Simulation summary

Zr2FePtSb2 (I-42d); r2SCAN+SOC (remark: The undoped crystal's own electrons and holes change the coefficient by 10 μV/K or more up to 10¹⁸ per cm³ at 900 K, and the second set's often at heavier doping and lower temperature too. Those values hang on the gap, and on giving electrons and holes the same relaxation time. HSE06 gives these bands a gap of 1.54 eV); intrinsic a-axis conductivity per unit relaxation time (σa/τ) at T = 600 K: 0.00023 ×10¹⁸ per Ω m s; intrinsic a-axis conductivity per unit relaxation time (σa/τ) at T = 900 K: 0.020 ×10¹⁸ per Ω m s; undoped electrical conductivity over relaxation time along the c axis at 600 K: 8.3e-05 ×10¹⁸ per Ω m s; undoped electrical conductivity over relaxation time along the c axis at 900 K: 0.0069 ×10¹⁸ per Ω m s
orthorhombic YSc2P3 (Immm); DFT-r2SCAN; volume-specific absorption cross-section σ_abs/V of a small sphere in H₂O (400–700 nm): 13 μm²/μm³; volume-specific absorption cross-section σ_abs/V of a small sphere in H₂O (700–1350 nm): 4.0 μm²/μm³
monoclinic TaMo2Se6 (C2/m); r2SCAN+rVV10; plasma frequency ωp: 1.53 eV; rms electron group velocity at EF: 3.64 ×10⁵ m/s; ρ0λ product: 77.8 ×10⁻¹⁶ Ω m²; smallest principal plasma frequency: 0.44 eV; largest intraband plasma frequency: 2.52 eV; resistivity scaling figure of merit ρλ for the best axis: 29.7 ×10⁻¹⁶ Ω m²
orthorhombic Ba3In9Bi2 (Immm); DFT-r2SCAN; plasma frequency ωp: 3.82 eV; rms electron group velocity at EF: 6.43 ×10⁵ m/s; ρ0λ product: 22.8 ×10⁻¹⁶ Ω m²; smallest principal plasma frequency: 2.89 eV; largest intraband plasma frequency: 4.43 eV; resistivity scaling figure of merit ρλ for the best axis: 17.6 ×10⁻¹⁶ Ω m²
monoclinic ordered SnS1.5Se0.5 (C2/m); r2SCAN+rVV10 (remark: doubtful: it includes the strain energy of another functional's geometry); energy per atom referenced to the P-1 atomic arrangement: -0.694 meV atom⁻¹
trigonal EuMg2Bi2 (P-3m1); r2SCAN+rVV10; Eu-projected ⟨ωph⟩: 75 cm^-1; Mg-projected ⟨ωph⟩: 205 cm^-1; Bi-projected ⟨ωph⟩: 75 cm^-1
RbTaF6 (R-3); DFT-r2SCAN; minimum Ta–F interatomic distance: 1.91 Å; minimum Rb–F interatomic distance: 2.95 Å
tetragonal YZr2N3 (I4/mmm); DFT-r2SCAN; yttrium 4d occupation number per atom: 1.6; Y 4d-band center vs. EF (occupied states): -4.11 eV; zirconium 4d occupation number per atom: 2.4; Zr 4d-band center vs. EF (occupied states): -4.07 eV; nitrogen 2p occupation number per atom: 4.1; N 2p-band center vs. EF (occupied states): -4.67 eV
Ga2Al2P3As (Cmm2), neutral Al-on-As antisite, 32-atom cell, from the pure elements; DFT (LDA) (remark: doubtful: it includes the strain energy of another functional's geometry); E_form: 3.48 eV
cubic MgHfCoPt (F-43m); r2SCAN+SOC; magnetic anisotropy constant K: -4.04 MJ/m³; magnetocrystalline anisotropy (MCA): -1.6 meV per magnetic atom
tetragonal MgY3Sn2 (P4/mmm); PET-MAD-S 1.6 (machine-learned potential); lowest zone-center optical phonon frequency (negative if imaginary): 63.82 cm^-1
tetragonal lithium niobate (LiNbO3) (P4mm); DFT-r2SCAN; avg. Bader vol. (Li): 3.7 Å3; avg. Bader vol. (Nb): 9.3 Å3; avg. Bader vol. (O): 16.3 Å3
RuGe (Pnma); DFT-r2SCAN; elastic constant C11: 333 GPa; elastic constant C12: 169 GPa; elastic constant C13: 180 GPa; elastic constant C22: 245 GPa; elastic constant C23: 115 GPa; elastic constant C33: 353 GPa
rhombohedral Li4Ce3USe8 (R-3m); DFT-r2SCAN; minimum Li–Se interatomic distance: 2.90 Å; minimum U–Se interatomic distance: 2.95 Å; minimum Ce–Se interatomic distance: 2.97 Å
Fe7Ge3 (C2/m); DFT-r2SCAN; resistivity × MFP, worst axis: 13.5 ×10⁻¹⁶ Ω m²; transport spin polarisation: 63 %
monoclinic Nd2MgRuO6 (P21/c); r2SCAN shifted to the HSE06 gap; RI (long-wavelength limit): 2.32; ε_inf: 5.39; refractive index at 589 nm: 3.11; Δn(λ → ∞): 0.104; Δn(589 nm): 1.652; photon energy hν at the 1 per micron onset of direct absorption: 1.92 eV